HSE06 predicts that interstitial C in amorphous ZnSnO3 (remark: this method missed its lab check; a learned potential made the glass) has a standard deviation over sites of the vertical charge transition level above the VBM, charge -2 to -1 of 0.43 eV.
r2SCAN gives Li1 Zn3 in P63/mmc, hexagonal an average DOS within approximately ±0.2 eV of the Fermi level of 0.231 states/eV per atom.
r2SCAN gives B2 Mn2 Ni1 Rh5 in P4/mbm, tetragonal a net spin moment of 0.16 μ_B/atom.
r2SCAN gives Pt1 Si1 Y1 in I41md, tetragonal an ε_1 at 633 nm of -7.1 and an ε″(633 nm) of 13.
r²SCAN with HSE06 band edges gives F on S's site in FeAsS in P21/c a zero-phonon line (ZPL) for electron capture at q = +1 of 0.81 eV, a d_FC (electron capture, initial charge state +1) of 0.19 eV, a mean phonon energy of the q → q − 1 electron-capture transition with q = +1 of 37 meV, a Huang–Rhys factor S (lower bound, electron capture, q = +1) of 5.1, a classical activation energy for non-radiative electron capture by a centre of charge +1 of 0.51 eV and an emission peak energy for radiative electron capture in charge state +1 of 0.62 eV.
r²SCAN with the coupling to phonons gives Ca3 Ga3 Rh1 in C2/m, monoclinic a r2SCAN electronic specific heat coefficient γ, including any spin-orbit correction of 14.59 mJ/(mol K²).
r2SCAN gives Hf6NiBi2 in P-62m an elastic modulus c11 of 208 GPa, an elastic modulus c12 of 91.1 GPa, an elastic modulus c13 of 79.9 GPa, an elastic modulus c33 of 177 GPa and an elastic modulus c44 of 81.8 GPa.
r²SCAN+rVV10 gives Cl1 H1 S1 Tl2 in P21/m, monoclinic a conduction-band density-of-states effective mass of 0.80 m_0, an effective DOS N_c (T = 300 K) of 1.8e+19 cm^-3, an energy separation to the next conduction band of 0.20 eV, a hole effective mass m_h* of 0.53 m_0, a density-of-states mass m_d* for holes of 1.0 m_0 and an effective density of states in the valence band at room temperature of 2.7e+19 cm^-3.
r2SCAN gives the (001) surface of CuMn2O4 in I41/amd (ending in half a plane of Cu over 2 O) a surface energy γ of 0.75 J/m^2.
r2SCAN predicts that Al2 La1 Y1 in Imm2, orthorhombic has an imaginary dielectric function ε_2 (interband only) at 0.5 eV of 36, an imaginary dielectric function ε_2 (interband only) at 0.75 eV of 41, an imaginary dielectric function ε_2 (interband only) at 1 eV of 36, an imaginary dielectric function ε_2 (interband only) at 1.25 eV of 33, an imaginary dielectric function ε_2 (interband only) at 1.5 eV of 28 and an imaginary dielectric function ε_2 (interband only) at 2 eV of 24.
r2SCAN predicts that Ag3 Ba1 Mg1 in P63/mmc, hexagonal has an E_form of -0.16 eV atom⁻¹.
r2SCAN gives TaW7 in P4/mmm a largest phonon frequency in the Brillouin zone of 224 cm⁻¹, an average phonon frequency of 164 cm⁻¹, a first-moment Debye temperature of 315 K, a maximum phonon gap width Δω_max of 0 cm⁻¹, an E_ZPE of 30.6 meV per atom and a mass-specific isochoric heat capacity at 298 K of 0.129 kJ/(kg K).